Computed values

compound & space group & system & theory & remark & result \\
\hline
Cs2AgGaBr4Cl2 & I4/mmm & (310) surface & r2SCAN+rVV10 & perhaps lowered by a distortion & surface energy σ 0.3 J m⁻² \\
MgRh$_3$In$_3$ & R$\bar{3}$m & - & r²SCAN & - & bulk modulus B 132 GPa \\
Sc$_2$Fe$_3$Al & P6$_3$/mmc & (10$\bar{1}$2) surface & r²SCAN & - & surface energy σ 1.9 J m⁻² \\
Ni(NO$_3$)$_2$·4H$_2$O & P$\bar{1}$ & - & r2SCAN+U+rVV10 & - & N 2p orbital occupancy per atom 1.8; DOS-weighted average of E − E$_{VBM}$ over occupied N 2p states -7.92 eV; H 1s orbital occupancy per atom 0.4; DOS-weighted average of E − E$_{VBM}$ over occupied H 1s states -7.34 eV; Ni 3d orbital occupancy per atom 8.2; DOS-weighted average of E − E$_{VBM}$ over occupied Ni 3d states -2.26 eV \\